Co replacing Cu in CuTb3SiSe7 (P6_3) was studied in r2SCAN with HSE06 band edges, where its N_unpaired (q = +1) equals 3, its N_unpaired (q = 0) equals 2 and its N_unpaired (q = -1) equals 1. Sr replacing Rb in rubidium tetrabromoaurate (RbAuBr4) (P2_1/c) was studied in r2SCAN+rVV10 with HSE06 band edges (remark: further charges may be stable), where its N_unpaired (q = +1) equals 0.00 and its N_unpaired (q = 0) equals 1. Within r2SCAN with HSE06 band edges, La on Ca's site in Ca4MgSi2N6 (Fddd) (site 16g at 0.12 0.12 0.47) (remark: further charges may be stable) is found to have a N_unpaired (q = +1) of 0.00 and a N_unpaired (q = 0) of 1. Within r2SCAN+rVV10 with HSE06 band edges, S on F's site in NbOF3 (Cmcm) (site 8g at 0.22 0.29 0.25) (remark: further charges may be stable) is found to have a N_unpaired (q = +3) of 0.00, a N_unpaired (q = +2) of 1, a N_unpaired (q = 0) of 1 and a N_unpaired (q = -1) of 0.00. Within r2SCAN with HSE06 band edges, Mn replacing Mo in MoNdO4Br (P-1) (site 2i at 0.23 0.82 0.13) is found to have a N_unpaired (q = 0) of 1, a N_unpaired (q = -1) of 2 and a N_unpaired (q = -2) of 3. Within r2SCAN with HSE06 band edges, N replacing O in o-phosphorus pentoxide (site 16b at 0.07 0.36 0.47) (remark: further charges may be stable) is found to have a N_unpaired (q = 0) of 1 and a N_unpaired (q = -1) of 0.00. Fe replacing Ga in tetragonal double perovskite GaSr2SbO6 was studied in r2SCAN with HSE06 band edges, where its N_unpaired (q = +2) equals 3, its N_unpaired (q = +1) equals 4 and its N_unpaired (q = 0) equals 5. Within r2SCAN with HSE06 band edges, Al on Ge's site in SnGeO4 (I41md) (remark: further charges may be stable) is found to have a N_unpaired (q = 0) of 1 and a N_unpaired (q = -1) of 0.00. Within r2SCAN with HSE06 band edges, vanadium replacing Sb in AgGeSbO5 (C2/c) is found to have a N_unpaired (q = 0) of 0.00 and a N_unpaired (q = -1) of 1. F on Se's site in ullmannite-type IrSbSe (P213) was studied in r2SCAN with HSE06 band edges (remark: further charges may be stable), where its N_unpaired (q = +1) equals 0.00, its N_unpaired (q = 0) equals 1 and its N_unpaired (q = -1) equals 0.00. Within r2SCAN with HSE06 band edges, P replacing Si in Bi2Si2O7 (C2/m) (remark: further charges may be stable) is found to have a N_unpaired (q = +1) of 0.00 and a N_unpaired (q = 0) of 1. Within r2SCAN with HSE06 band edges, B vacancy in LuBi(BO3)2 (R-3) is found to have a N_unpaired (q = +3) of 2, a N_unpaired (q = +2) of 1, a N_unpaired (q = +1) of 0.00, a N_unpaired (q = 0) of 1, a N_unpaired (q = -1) of 0.00 and a N_unpaired (q = -3) of 0.00. Within r2SCAN+rVV10 with HSE06 band edges, In replacing Sn in SnHfS3 (Pnma) is found to have a N_unpaired (q = +1) of 0.00, a N_unpaired (q = 0) of 1 and a N_unpaired (q = -1) of 0.00. Within r2SCAN with HSE06 band edges, a missing Y atom in AuYCaSe3 (P2_1/m) (remark: further charges may be stable) is found to have a N_unpaired (q = -2) of 1 and a N_unpaired (q = -3) of 0.00. Li at an interstitial site in beta-tellurium dioxide was studied in r2SCAN+rVV10 with HSE06 band edges (remark: further charges may be stable), where its N_unpaired (q = +1) equals 0.00 and its N_unpaired (q = 0) equals 1. Within r2SCAN+rVV10 with HSE06 band edges, a missing S atom in HfP2S6 (Fdd2) (site 16b at 0.01 0.22 0.99) (remark: further charges may be stable; From another starting structure this defect rearranged the whole cell, so a lower form exists, its energies are upper limits, and its levels may be wrong) is found to have a N_unpaired (q = +1) of 1 and a N_unpaired (q = 0) of 0.00. F replacing O in cubic yttrium oxide was studied in r2SCAN with HSE06 band edges (remark: further charges may be stable), where its N_unpaired (q = +1) equals 0.00 and its N_unpaired (q = 0) equals 1. A missing Cd atom in Cd5SeS4 (R3m) (site 3a at 0 0 0) was studied in r2SCAN+rVV10 with HSE06 band edges (remark: further charges may be stable), where its N_unpaired (q = +2) equals 0.00, its N_unpaired (q = -1) equals 1 and its N_unpaired (q = -2) equals 0.00. N replacing O in AgVO3·H2O (Pnma) (site 4c at 0.12 0.25 0.95) was studied in r2SCAN+rVV10 with HSE06 band edges, where its N_unpaired (q = +1) equals 2, its N_unpaired (q = 0) equals 1 and its N_unpaired (q = -1) equals 0.00. Within r2SCAN+rVV10 with HSE06 band edges, a Cu antisite on the Ta site in copper tantalum telluride (Cu3TaTe4) (P-43m) is found to have a N_unpaired (q = +1) of 1 and a N_unpaired (q = -2) of 2. Within r2SCAN+rVV10 with HSE06 band edges, N replacing O in Bi6TeO12 (R-3) (site 18f at 0.04 0.17 0.88) is found to have a N_unpaired (q = +1) of 0.00, a N_unpaired (q = 0) of 1 and a N_unpaired (q = -1) of 0.00. Mg replacing Y in 2H-CuYO2 was studied in r2SCAN with HSE06 band edges (remark: further charges may be stable), where its N_unpaired (q = 0) equals 1 and its N_unpaired (q = -1) equals 0.00. Within r2SCAN with HSE06 band edges, a missing Nb atom in NbSr2N3 (C2/c) is found to have a N_unpaired (q = +3) of 0.00, a N_unpaired (q = +1) of 0.00, a N_unpaired (q = 0) of 1 and a N_unpaired (q = -2) of 1. Within r2SCAN with HSE06 band edges, Ga replacing Ge in silver metagermanate (Ag2GeO3) (P2_12_12_1) (remark: further charges may be stable) is found to have a N_unpaired (q = 0) of 1 and a N_unpaired (q = -1) of 0.00. Within r2SCAN with HSE06 band edges, a missing O atom in yttrium scandate (YScO3) (Ibca) (site 16f at 0.12 0.11 0.16) (remark: further charges may be stable) is found to have a N_unpaired (q = +2) of 0.00, a N_unpaired (q = +1) of 1, a N_unpaired (q = 0) of 0.00, a N_unpaired (q = -1) of 1 and a N_unpaired (q = -2) of 2. Within r2SCAN with HSE06 band edges, a missing Cd atom in cadmium germanium nitride (CdGeN2) (Pna2_1) is found to have a N_unpaired (q = -1) of 1 and a N_unpaired (q = -2) of 0.00. Within r2SCAN with HSE06 band edges, Si replacing Ga in GaZn2CuS4 (I-42m) is found to have a N_unpaired (q = +1) of 0.00, a N_unpaired (q = 0) of 1 and a N_unpaired (q = -1) of 0.00. Se on Sb's site in příbramite (CuSbSe2) (Pnma) was studied in r2SCAN+rVV10 with HSE06 band edges, where its N_unpaired (q = 0) equals 1 and its N_unpaired (q = -1) equals 0.00. A missing Ag atom in AgLa3O6 (P2/m) was studied in r2SCAN with HSE06 band edges, where its N_unpaired (q = +3) equals 2, its N_unpaired (q = +2) equals 1, its N_unpaired (q = +1) equals 0.00, its N_unpaired (q = 0) equals 1, its N_unpaired (q = -1) equals 0.00 and its N_unpaired (q = -3) equals 0.00. Mg replacing In in In4Sc2O9 (P-3c1) (site 4d at 1/3 2/3 0.31) was studied in r2SCAN with HSE06 band edges, where its N_unpaired (q = +2) equals 1, its N_unpaired (q = +1) equals 0.00, its N_unpaired (q = 0) equals 1 and its N_unpaired (q = -1) equals 0.00. Within r2SCAN+rVV10 with HSE06 band edges, In on P's site in wurtzite InP (P63mc) is found to have a N_unpaired (q = +2) of 0.00, a N_unpaired (q = +1) of 1, a N_unpaired (q = 0) of 0.00, a N_unpaired (q = -1) of 1 and a N_unpaired (q = -2) of 0.00. Within r2SCAN with HSE06 band edges, Si replacing N in aluminum nitride (AlN) (Fm-3m) (remark: further charges may be stable) is found to have a N_unpaired (q = +3) of 0.00, a N_unpaired (q = +2) of 3, a N_unpaired (q = +1) of 2, a N_unpaired (q = 0) of 1 and a N_unpaired (q = -1) of 0.00.